DFT results

Within r2SCAN+rVV10, F-43m GaSb(110) on P-4m2 InGaSb2(100) [zincblende (110)] (remark: not checked against measurements) is found to have a barrier height for holes going from GaSb to InGaSb2 of -0.08 eV and a barrier height for electrons going from InGaSb2 to GaSb of 0.36 eV.